Pd2Cu2H3 (space group Cmmm)
functional: PBEsol
volume of the conventional unit cell (14 atoms): 119.8 Å³

NiNb3F18 (space group P321)
functional: r2SCAN+rVV10
unit cell volume (Z = 1): 278.7 Å³

scandium niobium carbide (Sc6Nb21C26) (space group Fm-3m)
functional: r2SCAN
unit cell volume (212 atoms): 2463 Å³
volume per atom: 11.62 Å³

Br4I2Rb2U (space group C2/m)
functional: r2SCAN+U
unit cell volume: 745.2 Å³
number of formula units Z: 2

HgMgSeTe (space group Pmm2)
functional: PBE
unit cell volume: 128.3 Å³
number of atoms in the cell: 4

nickel indium telluride (NiIn2Te4) (space group P1)
functional: r2SCAN+rVV10
volume of the unit cell (Z = 1): 224.3 Å³

phenakite-type lithium zinc vanadate
functional: r2SCAN
cell volume (hexagonal axes): 1633 Å³
number of atoms in the cell: 126
volume per atom: 12.96 Å³

As3B2In4P3 (space group Cm)
functional: r2SCAN
volume of the unit cell (24 atoms): 515.4 Å³

sodium silver telluride (Na5AgTe3) (space group I-4m2)
functional: r2SCAN+rVV10
unit cell volume (Z = 2): 535.0 Å³
volume per atom: 29.72 Å³

BeCu2S4Si (space group I-42m)
functional: LDA
unit cell volume: 254.4 Å³
number of formula units Z: 2

AsCe2Sb (space group R-3m)
functional: r2SCAN+rVV10
volume of the conventional unit cell (hexagonal axes, 12 atoms): 366.6 Å³
volume per atom: 30.55 Å³

mercury zinc telluride (HgZn5Te6) (space group Cm)
functional: LDA
volume of the conventional unit cell: 679.8 Å³
number of formula units Z: 2
volume per atom: 28.32 Å³

Pt-Cu-Au compound PtCuAu2 (space group P4mm)
functional: r2SCAN
conventional cell volume (Z = 1): 61.72 Å³

FeSi-type rhodium germanide
functional: PET-OMat-S (machine-learned potential)
volume of the conventional unit cell (8 atoms): 119.2 Å³
volume per atom: 14.90 Å³

Ca-Hf-Pt compound CaHfPt2 (space group P4/mmm)
functional: r2SCAN
unit cell volume: 79.76 Å³
number of formula units Z: 1

Sc-Fe-Ga compound Sc2Fe9Ga8 (space group R-3m)
functional: r2SCAN
unit cell volume (hexagonal axes): 810.5 Å³
number of formula units Z: 3

Al2InGaPSb3 (space group Amm2)
functional: AM05
volume of the unit cell: 451.6 Å³
number of formula units Z: 2
volume per atom: 28.22 Å³

chromium germanide (Cr3Ge) (space group Pm-3m)
functional: PBEsol
cell volume (4 atoms): 47.50 Å³
volume per atom: 11.88 Å³

Ca-Ag-Ga compound CaAgGa4 (space group C2/m)
functional: PBEsol
conventional cell volume: 462.1 Å³
number of formula units Z: 4

Cu2HgS4Si (space group Pmn2_1)
functional: r2SCAN+rVV10
cell volume: 302.9 Å³
number of atoms in the cell: 16

MgNa2SnSe4 (space group C2/m)
functional: PBEsol
conventional cell volume: 374.8 Å³
number of formula units Z: 2

PtSeS (space group P3m1)
functional: r2SCAN+D3(BJ)
unit cell volume (Z = 1): 58.93 Å³
volume per atom: 19.64 Å³

Zr3Se4 (space group C2/m)
functional: PET-MAD-S 1.6 (machine-learned potential)
volume of the unit cell: 322.2 Å³
number of formula units Z: 2

La-Rh compound La3Rh2 (space group R-3)
functional: r2SCAN
cell volume V (hexagonal axes, Z = 9): 1191 Å³
volume per atom: 26.46 Å³